Simulation summary

AgTe5 (Cmcm) by r²SCAN+rVV10 => exfoliation energy 29.6 meV/Å², exfoliation energy 129 meV/atom, layer states at Fermi level 0.44 per eV per atom, layer work function 4.95 eV, layer thickness between outermost nuclei 4.22 Å